Computed values

| Formula | Symmetry | Theory | Density [g/cm3] | Cohesive energy (E_coh) [eV/atom] | Electronic density of states at the Fermi level N(EF) [per eV per atom] |
|---|---|---|---|---|---|
| Na2AcIn | Fm-3m, cubic | DFT-r2SCAN | 5.39 | 2.11 | 0.233 |